1. Pt2WTi3 [P4/mmm]: DFT-HSE06 computed energy band gap 0.00 eV
2. TlI3 [P-3c1]: DFT-HSE06 computed energy band gap 1.97 eV
3. ZrHfP [Pnma]: DFT-r2SCAN computed energy band gap 0.00 eV
4. Cr3GaO6 [I41/amd]: DFT-HSE06 computed energy band gap 3.83 eV
5. Mo2Sr2CP2 [C2/m], +2% biaxial strain in the (100) plane: DFT-PBEsol computed energy band gap 0.00 eV
6. CoV [Pm-3m], +3% uniaxial strain along [111]: HSE03 computed energy band gap 0.00 eV
7. NiNbGe [Pnma], +1% biaxial strain in the (001) plane: DFT-r2SCAN computed energy band gap 0.00 eV
8. TaInS2 [P-6m2]: DFT-HSE06 computed energy band gap 0.00 eV
9. Cd3CaRb4Cl12 [Im-3m]: DFT-HSE06 computed energy band gap 4.17 eV
10. AlTaW2O8 [P2/c]: DFT-HSE06 computed energy band gap 1.34 eV
11. Mo2V5Ti [I4/mmm]: HISS computed energy band gap 0.00 eV
12. Mg2(O2)F5 [Cmmm]: DFT-r2SCAN computed energy band gap 0.98 eV
13. In8Se [I4/mmm]: DFT-HSE06 computed energy band gap 0.00 eV
14. AuPdBaSb2 [P21/m]: r2SCAN+rVV10 computed energy band gap 0.00 eV
15. ZrCu2Sr2S5 [C2/m]: DFT-r2SCAN computed energy band gap 0.29 eV
16. In2SbTe [P4/mmm], on the lattice of Sc2SbTe: DFT-r2SCAN computed energy band gap 0.00 eV